Computed values

According to DFT-r2SCAN, Cu2Te (space group Fm-3m) has an E<sub>form</sub> of 0.09 eV/atom. In the lab, Cu2Te (phase not stated) shows a formation enthalpy of -10 kcal/mol (298 K).

At the DFT-r2SCAN level, Ta<sub>4</sub>AlSi (space group I422, #97) shows an elastic modulus c<sub>11</sub> of 325 GPa, an elastic modulus c<sub>12</sub> of 173 GPa, an elastic modulus c<sub>13</sub> of 129 GPa, an elastic modulus c<sub>33</sub> of 370 GPa, an elastic modulus c<sub>44</sub> of 157 GPa and an elastic modulus c<sub>66</sub> of 136 GPa.

At the r2SCAN+rVV10 level, the 119Sn Mössbauer effect in Tl2BaSnSe4 (space group #121) shows an isomer shift at Sn nuclei (CaSnO<sub>3</sub> or SnO<sub>2</sub> standard) of 1.56 mm/s, a nuclear quadrupole splitting of Sn of -0.03 mm/s, an electric field gradient (EFG) V<sub>zz</sub> at tin nuclei of 0.34 ×10²¹ V/m² and a Sn-site field-gradient asymmetry parameter of 0.00.

According to r2SCAN+rVV10 with HSE06 band edges, La<sub>Hg</sub> in Rb<sub>2</sub>Hg<sub>3</sub>S<sub>4</sub> (space group Ibam, #72) (8g (0, 0.34, 0.25), in the defect's most favourable growth limit) has a formation energy in the +2 charge state with the Fermi level at the valence band maximum of -0.46 eV, a formation energy in the +1 charge state with the Fermi level at the valence band maximum of -0.55 eV and a formation energy in the -1 charge state with the Fermi level at the valence band maximum of 4.10 eV.

According to TASK, SrLuCuS<sub>3</sub> (space group Cmcm, #63) has a computed band gap E<sub>g</sub> of 2.17 eV.

According to DFT-r2SCAN, Mg2OS (space group Pmmn) (at 600 K) has a cubic anharmonicity of the forces at classical thermal amplitudes as a percentage of the harmonic term of 20, a percentage contribution of four-phonon processes to the scattering of heat-carrying phonons of 22 and a percentage of lattice thermal conductivity from wave-like tunnelling of 13.

According to DFT-r2SCAN, La<sub>3</sub>CoSn<sub>3</sub> (space group C2/m, #12) has a computed band gap with SOC of 0.00 eV.

According to r2SCAN+rVV10 shifted to the HSE06 gap, K2Na2SeS (space group P4mm) has a RI (long-wavelength limit) of 1.88, a high-frequency relative permittivity of 3.55, an index of refraction n for 589 nm light of 1.96, a double refraction at long wavelengths of 0.028, an optical birefringence at 589 nm of 0.032 and a ν<sub>d</sub> of 15.